SrAu2Cu intermetallic [#166], (10-10)-oriented surface, 7.7 Å film by PBEsol+D3(BJ) -> workfunction 3.59 eV
CaRhAl intermetallic [#57] by r²SCAN -> imaginary part of the interband dielectric function at 0.5 eV 54, imaginary part of the interband dielectric function at 0.75 eV 37, imaginary part of the interband dielectric function at 1 eV 32, imaginary part of the interband dielectric function at 1.25 eV 22, imaginary part of the interband dielectric function at 1.5 eV 22, imaginary part of the interband dielectric function at 2 eV 15